Simulation summary

r²SCAN predicts that ReGaSi (space group P4/nmm) has an abs(CQ) for Ga of 15.0 MHz, a highest NQR transition frequency for Ga of 7.49 MHz, a principal EFG component Vzz at the Si site of -1.62 ×10²¹ V/m² and a ηQ(Si) of 0.00.